When trigonal ZrGe2O6 in P-31m, #162 is calculated with DFT (r2SCAN), the κ_lat along the highest-conductivity axis (T = 300 K, r²SCAN) is 17.74 W m-1 K-1.